Calculated properties

MS-PBEl predicts that YHfAg (P2₁/m) has an average DOS within approximately ±0.4 eV of the Fermi level of 0.815 states/eV per atom.
r²SCAN+U gives cavoite (CaV₃O₇) a ΔEf of -2.72 eV atom⁻¹.
r2SCAN meta-GGA predicts that ScNbSnC (P-3m1) has a calculated E_gap with SO coupling of 0.00 eV.
r²SCAN+rVV10 and r²SCAN predicts that UH12C8O6 (P-1) has a frequency of the most intense IR-active phonon of 1530 cm-1, a band strength A of the most intense IR absorption of 1121 km/mol, a summed IR intensity ΣI_IR of 6365 km/mol and a frequency of the highest polar LO mode of 3095 cm-1.
r2SCAN meta-GGA gives a neutral magnesium vacancy in MgHgS₂ (R3m) (Mg-rich) a ΔM_tot of 0.0 Bohr magnetons.
r²SCAN+rVV10 gives La₈Sb₄AsTe₃ (R3̄m) a Re(ε) at 633 nm of 9.4 and an ε″(633 nm) of 5.8.
HSE06 hybrid DFT gives lanthanum substituting for strontium in Sr₂ScGaS₅ (Cmc2₁) (site 4a at 0 0.13 0.36) (remark: further charges may be stable) a (0/+) CTL above the VBM of 2.88 eV and a (0/+) CTL below the CBM of 0.05 eV.
r²SCAN with HSE06 band edges predicts that F on O's site in CaSe2O5 (Pbca) (site 8c at 0.1 0.52 0.18) (remark: further charges may be stable) has a 0–0 transition energy for electron capture starting from charge state +1 of 2.67 eV and a classical electron capture barrier for charge state +1 of 0.07 eV.
r²SCAN+U shifted to the HSE06 gap predicts that La₃CuCo₂O₉ (P3̄c1) has a calculated optical absorption onset relative to Eg of 0.17 eV, an optical absorption edge at 10 μm⁻¹ (direct transitions only) of 1.42 eV, a direct-transition absorption coefficient α(589 nm) of 61 per μm and a η_max of an ideal 0.5 μm thick solar cell (direct transitions only) of 28.1 %.
PET-OMat-S (machine-learned potential) predicts that KRhTe₂ (R3̄m) has a K0 of 40 GPa.
r2SCAN meta-GGA predicts that Mg2LaCu2 (I4/mmm) (on the lattice of Mg2LaPt2) has an e-ph resistivity at 300 K (I ∥ ab) of 15.86 uOhm cm, a phonon-limited resistivity along the c axis at 300 K of 17.37 uOhm cm, an electron-phonon coupling constant λ of 0.415 and an electron mean free path at 300 K of 6.993 nm.
HSE06 hybrid DFT predicts that Nb₄CrMoB₄ (P4/m) (remark: doubtful: it includes the strain energy of another functional's geometry) has a ΔEf of -0.69 eV atom⁻¹.